Calculated properties

| Formula | Space group | Theory | Remark | Result |
|---|---|---|---|---|
| K4PbTe3 | I4/mcm, #140 | PET-OMAD-S (machine-learned potential) | - | volume of the unit cell 1134 Å³; number of atoms in the cell 32 |
| ZrTa3Ga2 | Fmm2 | r²SCAN | - | volume of the unit cell 419.5 Å³; number of atoms in the cell 24; volume per atom 17.48 Å³ |
| yttrium orthoferrite (YFeO3) | Pm-3m, #221 | r²SCAN | doubtful | volume of the unit cell (5 atoms) 54.40 Å³; volume per atom 10.88 Å³ |
| CsAg3TiO4 | P-43m, #215 | r2SCAN+rVV10 | - | volume of the unit cell (9 atoms) 182.0 Å³ |
| KAg2SbS4 | I-42m, #121 | r2SCAN+D4 | - | volume of the unit cell (16 atoms) 397.0 Å³ |
| Nb2VCu | Ama2, #40 | SevenNet-0 (machine-learned potential) | - | volume of the unit cell 251.1 Å³; number of atoms in the cell 16 |
| NiPt4Cu | P3m1 | r²SCAN | - | volume of the unit cell 84.84 Å³; number of atoms in the cell 6 |
| magnesium hexafluorostannate (MgSnF6) | P312, #149 | PET-MAD-S 1.6 (machine-learned potential) | - | volume of the unit cell (Z = 1) 99.60 Å³ |
| Na6Mg(SO4)4 | P21/c, #14 | r2SCAN+rVV10 | - | volume of the unit cell 648.5 Å³; number of atoms in the cell 54 |
| PdIn | Pm-3m, #221 | rSCAN | - | volume of the unit cell (Z = 1) 34.91 Å³ |
| zinc blende beryllium selenide | - | PET-OMAD-S (machine-learned potential) | - | volume of the unit cell (Z = 4) 135.1 Å³ |
| Cs2SnTe4 | Pnma, #62 | HSE06+D3 | - | volume of the unit cell 1091 Å³; number of atoms in the cell 28 |